Computed values

Q: What does r2SCAN give for the Mössbauer hyperfine parameters of 99Ru in MoRu2V8 (No. 12)?
A: The δIS (Ru, rel. to Ru metal) is 0.20 mm/s, the Ru quadrupole coupling constant is -0.18 mm/s, the main component Vzz of the EFG tensor at Ru is -2.37 ×10²¹ V/m² and the asymmetry parameter η of the Ru EFG tensor is 0.01.

Q: What does HSE06 give for EuPtSn (Pnma)?
A: The theoretical bandgap is 0.0 eV.

Task: estimate the r2SCAN result for B2Ni2Tb (No. 15).
Answer: Re(ε) at 633 nm -0.01 and Im(ε) at 633 nm 15

Task: estimate the r2SCAN+rVV10 result for Cr2Li2O7 (No. 62).
Answer: formation energy per atom -2.0 eV per atom

Task: estimate the r2SCAN result for the C3NTa4 (210) surface (No. 221) (Ta2C2-terminated, with Ta2CN beneath and, on the other side, Ta2CN-terminated, with Ta2C2 beneath).
Answer: mean surface energy γ 2.34 J/m2 and tensile surface stress averaged over both faces and all in-plane directions 1.9 N/m

Task: estimate the r2SCAN result for YPdCu4 (P-6m2).
Answer: Fermi-level DOS projected onto Y 4d orbitals (per eV per Y atom) 1.07, Fermi-level DOS projected onto Pd 4d orbitals (per eV per Pd atom) 0.18 and Fermi-level DOS projected onto Cu 3d orbitals (per eV per Cu atom) 0.15

Task: estimate the r2SCAN result for CrMg3N3 (No. 63).
Answer: first-order pressure coefficient of the electronic gap -6.4 meV/GPa, theoretical volume deformation potential of the band gap aV 0.79 eV, theoretical slope of the minimum direct gap vs. ln(V/V0) 0.67 eV, logarithmic volume derivative of the magnetic moment 0.49 and hydrostatic bulk modulus 122 GPa

Q: What does r2SCAN+U+rVV10 give for Cl8Mn2Pd (No. 12)?
A: The mean Bader effective charge QB of Mn is 1.56 e, the mean Bader effective charge QB of Pd is 0.73 e and the mean Bader effective charge QB of Cl is -0.48 e.

Q: What does MACE-MPA-0 (machine-learned potential) give for GeNi2PtSc4 (No. 166)?
A: The lowest q = 0 optical phonon frequency ν_opt (minus sign if imaginary) is 54.75 cm⁻¹.

Q: What does r2SCAN+D3(BJ)+SOC give for the Cu3Pt (100) surface (No. 139) (3.7-Å-thick slab) (remark: doubtful: it includes the strain energy of another functional's geometry)?
A: The surface energy γ is 2.4 J/m2.

Task: estimate the HSE06 result for Be2NaP3Zn2 (No. 12) (ordering with R-3m symmetry, 67% of pairs unlike).
Answer: reflectance (589 nm) 28.00 %, index of refraction at 589 nm 3.244, imaginary refractive index (589 nm) 0.096, index of refraction at 193 nm 1.612 and imaginary refractive index (193 nm) 3.086

Q: What does r2SCAN give for the AuBe5-type Ni5Zr (100) surface (No. 216) (terminated by half a layer of Ni, with 2 Ni beneath)?
A: The work function φ is 4.7 eV.

Task: estimate the r2SCAN+U result for eskolaite (Cr2O3).
Answer: total magnetic moment per atom 0.0 Bohr magnetons per atom

Task: estimate the r2SCAN result for HLaMgSi (No. 129).
Answer: Re(ε) at 633 nm 13 and Im(ε) at 633 nm 23

Task: estimate the HSE06 result for L-FMg2N.
Answer: theoretical smallest valence-to-conduction band gap at the same k-point 3.707 eV

Task: estimate the HSE06 result for the (001) surface of Na3Ca2BiO6 (Fddd) (10.0 Å film).
Answer: theoretical bandgap 3.2 eV

Task: estimate the PBEsol result for Au2BaBi2Ca (No. 12).
Answer: near-Fermi-level density of states (DOS, window half-width ≈ 0.4 eV) 0.153 states/eV per atom

Q: What does r2SCAN+rVV10 with HSE06 band edges give for P3_221 silica(10-10) with a P4_2/mnm magnesium bismuthate (101) overlayer?
A: The valence band offset Ev(film) − Ev(substrate) is 0.761 eV and the conduction band offset Ec(film) − Ec(substrate) is -6.03 eV.

Task: estimate the LDA result for CaGeMg (No. 216).
Answer: orientationally averaged effective hole mass (harmonic average) 1.073 m_0

Task: estimate the HSE06 + spin-orbit coupling result for AsBa2BiZn (No. 11).
Answer: intrinsic Seebeck coefficient at room temperature 473 uV/K, intrinsic Seebeck coefficient at 600 K 212 uV/K and intrinsic Seebeck coefficient at 900 K 130 uV/K

Task: estimate the r2SCAN shifted to the HSE06 gap result for CaGeSeO6 (P312).
Answer: threshold energy for direct absorption of 1 per micrometer 5.11 eV, theoretical energy difference ΔE (absorption onset minus band gap) 0.24 eV, threshold energy for direct absorption of 10 per micrometer 5.65 eV, coefficient of direct absorption for 589 nm light 0.00 per μm and maximum theoretical PV efficiency for a 0.5-micrometer-thick absorber (direct absorption only) 0.0 %

Q: What does r2SCAN with HSE06 band edges give for a Ge atom occupying a P lattice site in PRhSb (No. 14)?
A: The acceptor ionization energy (-/0) is 0.01 eV and the acceptor level (-/0) below Ec is 0.73 eV.

Q: What does HSE06 give for Hg2S2Te3Zn3 (No. 160)?
A: The theoretical smallest valence-to-conduction band gap at the same k-point is 0.225 eV.

Task: estimate the r2SCAN result for In3PtSn2Y3 (No. 189).
Answer: elastic tensor component C11 96.0 GPa, elastic tensor component C12 70.7 GPa, elastic tensor component C13 45.9 GPa, elastic tensor component C33 133 GPa and elastic tensor component C44 45.0 GPa

Q: What does Boltzmann equation in PET-MAD, on a structure that the potential relaxed and DFT didn't give for Al2GeN4Zn (No. 121) (temperature: 300)?
A: The fractional contribution of the wave-like channel to κph at room temperature from the BTE using a machine-learning potential (MLP) is 0.23 %, the 4ph share of the total scattering rate of heat-carrying phonons at room temperature (phonon BTE with an ML potential) is 2.6 %, the phonon mean free path at 50% cumulative lattice thermal conductivity at room temperature (BTE, machine-learning potential) is 319.8 nm, the κL along a at room temperature (MLIP, BTE) is 85.35 W/mK, the κ_lat along the b axis at room temperature from the phonon Boltzmann equation with a machine-learned potential is 85.35 W/mK and the MLIP-based BTE lattice thermal conductivity along c at room temperature is 72.99 W/mK.

Task: estimate the r2SCAN result for Au6HfPd (No. 12).
Answer: reflectivity at 450 nm 52 %, reflectivity at 550 nm 51 %, reflectivity at 633 nm 51 % and reflectivity at 650 nm 52 %

Task: estimate the r2SCAN result for LN-type O3TiZn (ε_[1-100] = +1.6%, uniaxial).
Answer: lowest q = 0 optical phonon frequency ν_opt (minus sign if imaginary) 124.2 cm⁻¹, average high-frequency dielectric constant 5.520 and directionally averaged long-wavelength refractive index 2.349

Task: estimate the r2SCAN result for CsFeMoO5 (No. 52).
Answer: total magnetic moment per atom 0.0 Bohr magnetons per atom

Q: What does TASK give for PbSSeSn (No. 160) (-3% (0001) biaxial strain, out-of-plane dimension fixed) (remark: doubtful: the gap is so narrow that the bands may be crossed or inverted)?
A: The theoretical smallest valence-to-conduction band gap at the same k-point is 0.304 eV.

Q: What does r2SCAN with HSE06 band edges give for Al on Zn's site in ZnTi(BO3)2 (P21/c) (remark: further charges may be stable)?
A: The zero-phonon line for hole capture in charge state 0 is 3.37 eV, the Franck–Condon shift for hole capture at charge 0 is 0.82 eV, the average vibrational quantum for hole capture by a center of charge 0 is 102 meV, the lower limit on the Huang–Rhys factor for hole capture by a center of charge 0 is 8.0, the classical barrier for nonradiative hole capture in charge state 0 is 2.00 eV and the peak photon energy emitted if hole capture by the 0 charge state is radiative is 2.56 eV.

Task: estimate the r2SCAN with HSE06 band edges result for an Al-on-Sc antisite in Al4Ba6O15Sc2 (No. 13) (remark: further charges may be stable).
Answer: zero-phonon line (ZPL) for electron capture at q = +1 4.25 eV, relaxation energy for electron capture in charge state +1 1.56 eV, average vibrational quantum for electron capture by a centre of charge +1 48 meV, Huang–Rhys factor (lower bound) for electron capture in the +1 charge state 32.3, classical electron capture barrier for charge state +1 1.17 eV and vertical emission energy for radiative electron capture by the +1 state 2.70 eV

Q: What does r2SCAN+U give for CrF6NiTl2 (No. 139)?
A: The conduction-band effective mass parallel to the ab plane is 0.79 m_0 and the electron effective mass along the c axis is 0.49 m_0.